Computed values

Formula, Symmetry, Functional, Net magnetic moment [μB per formula unit]
Zr2GeTe, "P6_3/mmc, no. 194", r²SCAN+rVV10, 0.00
CoNi2Sn4, "C2/m, no. 12", r²SCAN, 0.00
PbAlF5, C2/c, r²SCAN, 0.00
Tl3ScIn2Se6, "I4/mcm, no. 140", r²SCAN+rVV10, 0.00